Calculated properties

According to DFT (PBEsol), Ni₅Ge (space group C2/m, #12) has a magnetic moment of 0.10 μB per atom.

According to r2SCAN meta-GGA, Fe₅Al (space group Cmmm, #65) has a magnetic moment of 2.14 μB per atom.

According to r2SCAN meta-GGA, Rb₂PtAuO₄ (space group Amm2, #38) has a magnetic moment of 0.00 μB per atom.

According to HSEsol, chalcopyrite ZnGeAs2 (space group I-42d) has a magnetic moment of 0.00 μB per atom.

According to r2SCAN+U, LaPu₂F₁₁ (space group Ibam, #72) has a magnetic moment of 0.00 μB per atom.

At the TM level, Ti₄Ir₂Co (space group R3̄m, #166) shows a magnetic moment of 0.13 μB per atom.

At the r2SCAN+U level, FeO (space group C2/c) shows a magnetic moment of 0.00 μB per atom.

According to r2SCAN+U+rVV10, Rb₃Mn₂GeBr₉ (space group P3̄m1, #164) has a magnetic moment of 0.00 μB per atom.

At the r2SCANh level, hexagonal palladium silicide shows a magnetic moment of 0.00 μB per atom.

At the r2SCAN meta-GGA level, MnCo₆Ni (space group Fm3̄m, #225) shows a magnetic moment of 1.93 μB per atom.

Measurements on unstrained Mn3Ge (D0_22, I4/mmm) find a saturation moment per atom of 0.23 μB (298 K, composition Mn3.4Ge). At the LAK level, L12 Mn₃Ge (+2.4% uniaxial strain parallel to [001]) shows a magnetic moment of 2.95 μB per atom.

According to r2SCAN+U, Ni₂WO₄(O₂) (space group Pc, #7) has a magnetic moment of 0.00 μB per atom.

At the r2SCAN meta-GGA level, CoGa2O4 (space group Fd-3m) shows a magnetic moment of 0.00 μB per atom.

According to r2SCAN meta-GGA, Ti2Mn4Al3 (space group P-3m1) has a magnetic moment of 0.00 μB per atom.

According to r2SCAN+rVV10, Na₂PaBr₆ (space group P3̄1c, #163) has a magnetic moment of 0.11 μB per atom.

At the BEEF-vdW level, the (100) surface plane of MnFe₇ (space group I4/mmm, #139) (9.9 Å slab) shows a magnetic moment of 2.17 μB per atom.

At the r2SCAN meta-GGA level, SrMo2O7 (space group Cmc21) shows a magnetic moment of 0.00 μB per atom.

At the r2SCAN+rVV10 level, K₃Ce₃MgS₈ (space group R3̄m, #166) shows a magnetic moment of 0.07 μB per atom.

According to DFT (PBEsol), Cs₂Ni₂Cu₄P₅ (space group I4/mmm, #139) has a magnetic moment of 0.00 μB per atom.

According to r2SCAN+U, Pb2AcFeO6 (space group R3) has a magnetic moment of 0.00 μB per atom.

At the HSE06 hybrid DFT level, ordered ScZr₀.₅Ti₀.₅Au₄ (space group I4/mmm, #139) shows a magnetic moment of 0.09 μB per atom.

According to r2SCAN+rVV10, Ba₈GeN₂ (space group C2/m, #12) has a magnetic moment of 0.03 μB per atom.

According to r2SCAN+U, green phase Lu211 has a magnetic moment of 0.00 μB per atom.

According to r2SCAN+rVV10, MnTi₂Se₆ (space group C2/m, #12) has a magnetic moment of 0.34 μB per atom.